r2SCAN gives tetragonal Co1 Fe3 La2 Si4 (#115) a volume of 16.9 Å³/atom.